At the a learned potential, harmonic, on a structure that the potential relaxed and DFT didn't level, Hf$_2$B$_2$O$_7$ [Pnma, orthorhombic] shows an upper edge divided by lower edge of the lowest-frequency gap in the phonon spectrum computed with a machine-learning force field (1 without a gap) of 1.05, a zero-point energy from a machine-learned potential of 98.7 meV per atom and a vibrational entropy at 298 K by a learned potential of 147 J/(mol K).
According to PET-MAD, harmonic, on a structure that the potential relaxed and DFT didn't, La$_2$SnO$_5$ [C2/m, monoclinic] has an upper edge divided by lower edge of the lowest-frequency gap in the phonon spectrum computed with a machine-learning force field (1 without a gap) of 1, a zero-point energy from a machine-learned potential of 54.8 meV per atom and a vibrational entropy at 298 K by a learned potential of 182.4 J/(mol K).
At the a learned potential, harmonic, on a structure that the potential relaxed and DFT didn't level, LaBiO$_3$ [R3c, rhombohedral] shows an upper edge divided by lower edge of the lowest-frequency gap in the phonon spectrum computed with a machine-learning force field (1 without a gap) of 1, a zero-point energy from a machine-learned potential of 48.0 meV per atom and a vibrational entropy at 298 K by a learned potential of 138.5 J/(mol K).
At the PET-MAD, harmonic, on a structure that the potential relaxed and DFT didn't level, CoAlB [P-62m] shows an upper edge divided by lower edge of the lowest-frequency gap in the phonon spectrum computed with a machine-learning force field (1 without a gap) of 1.18, a zero-point energy from a machine-learned potential of 68.4 meV per atom and a vibrational entropy at 298 K by a learned potential of 49.2 J/(mol K).
At the a learned potential, harmonic, on a structure that the potential relaxed and DFT didn't level, Cr3GeB4 [P-6m2] shows an upper edge divided by lower edge of the lowest-frequency gap in the phonon spectrum computed with a machine-learning force field (1 without a gap) of 1.04, a zero-point energy from a machine-learned potential of 83.8 meV per atom and a vibrational entropy at 298 K by a learned potential of 122.4 J/(mol K).